Calculated properties

ordered MgTe0.5Se0.5 in I-42d, no. 122 | r2SCAN+rVV10 | bulk-to-shear modulus ratio 2.95 | longitudinal sound velocity 4.23 km/s | transverse elastic wave velocity vt 2.05 km/s | mean sound velocity vm 2.30 km/s | Debye temperature 222 K | glass limit of κ_lat 0.49 W/(m·K)
ordered Ba2.5Sr0.5Zn2 in P4/mmm, no. 123 | r²SCAN | absorption cross section per unit volume of a small sphere in water from 400 to 700 nm 44 μm²/μm³ | absorption cross section per unit volume of a small sphere in water from 700 to 1350 nm 7.7 μm²/μm³
Rb6W2O9 in I4/m, no. 87 | HSE06 | computed band gap Eg 2.93 eV
cubic GaAs(110) with a cubic CoSi(100) overlayer | r2SCAN+rVV10 with HSE06 band edges (remark: this method failed a lab check: a barrier's change between two metals on one substrate) | electron injection barrier 0.75 eV | hole injection barrier 0.56 eV
silicon diselenide in Cmc2_1, no. 36 | r2SCAN+rVV10 | hole effective mass along a 0.30 m₀ | m*h,∥c 1.4 m₀
BaSm2PdO5 in P4/mbm, no. 127 | HSE06 (remark: 4f levels left out) | computed direct band gap 4.13 eV
PrNi3In6 in Pmmn | r²SCAN | C44 34.0 GPa | C55 49.3 GPa | C66 60.1 GPa
ScMn6Sn2Ge4 in P6/mmm | r²SCAN | C11 221 GPa | C12 57.1 GPa | C13 55.8 GPa | C33 187 GPa | C44 76.0 GPa
C14H11BrClNO in P-1, no. 2 | r2SCAN+rVV10 | Vzz at the O nucleus 13.3 ×10²¹ V/m² | (Vxx − Vyy)/Vzz at the O site 0.32 | abs(CQ) for O 8.23 MHz | max. NQR freq. (O) 2.42 MHz | Vzz at the N nucleus -7.76 ×10²¹ V/m² | (Vxx − Vyy)/Vzz at the N site 0.05
In2SnS in I-42d, no. 122, n-type conduction | r2SCAN + spin-orbit coupling (remark: The undoped crystal's own electrons and holes change the coefficient by 10 μV/K or more up to 10¹⁸ per cm³ at 300 K, up to 10¹⁸ at 600 K and up to 10¹⁹ at 900 K, and the second set's often at heavier doping and lower temperature too. Those values hang on the gap, and on giving electrons and holes the same relaxation time. r2SCAN can close a real gap. HSE06 gives these bands a gap of 0.25 eV) | Seebeck coefficient S at T = 300 K and doping concentration 1e+18 cm⁻³ -65 μV K⁻¹ | Seebeck coefficient S at T = 300 K and doping concentration 1e+19 cm⁻³ -37 μV K⁻¹
BaWN3 in P2_1/c, no. 14 | HSE06 | computed direct band gap 2.35 eV | computed band gap with SOC 2.21 eV | computed smallest direct gap including spin–orbit coupling (SOC) 2.24 eV
CsNaLaCl5 in C2/c, no. 15 | r2SCAN+rVV10 | splitting of the top two valence bands 0.00 eV
Rh7Ni in Fm-3m, no. 225, point defect Zn_{Ni}, 1/4 substitution | HSE06 (remark: doubtful) | substitutional energy -0.89 eV
Ca2LaScSe4 in P2/m, no. 10 | r2SCAN+rVV10 | C44 55.7 GPa | C55 55.2 GPa | C66 42.2 GPa | C15 -20.1 GPa | C25 21.0 GPa | C35 0.7 GPa
Sr2Ca3P4 in P2_1/c, no. 14 | r²SCAN | highest LO frequency of the IR-active modes 315 cm^-1
CuInZrSe3 in Cmcm, no. 63, point defect Sn_{In} | HSE06 | E(0/1+) - E_VBM 0.79 eV | E_CBM - E(0/1+) 0.00 eV